First-principles data

Formula, Space group, Theory, Conventional cell volume (Z = 2) [Å³]
ThCuAsO, P4/nmm, r²SCAN, 132.9